First-principles data

AlLaTe2 in Pm, No. 6 | r²SCAN + spin-orbit coupling (remark: The undoped crystal's own electrons and holes change the coefficient by 10 μV/K or more up to 10¹⁸ per cm³ at 600 K and up to 10¹⁹ at 900 K, and the second set's often at heavier doping and lower temperature too. Those values hang on the gap, and on giving electrons and holes the same relaxation time. r2SCAN usually makes a gap too narrow. HSE06 gives these bands a gap of 0.56 eV) | thermopower of the undoped material at 300 K assuming DOS-proportional scattering: 700 uV/K | thermopower of the undoped material at 600 K assuming DOS-proportional scattering: 354 uV/K | thermopower of the undoped material at 900 K assuming DOS-proportional scattering: 238 uV/K
Ga5As3S3 in Pmm2, S on Ga's site, site 2h at 0.5 0.17 0.5 | r²SCAN with HSE06 band edges | (1+/0) charge transition level above the VBM: 0.41 eV | (1+/0) charge transition level below the CBM: 1.30 eV | (0/1−) charge transition level above the VBM: 0.60 eV | (0/1−) charge transition level below the CBM: 1.11 eV | (1−/2−) charge transition level above the VBM: 1.46 eV | (1−/2−) charge transition level below the CBM: 0.25 eV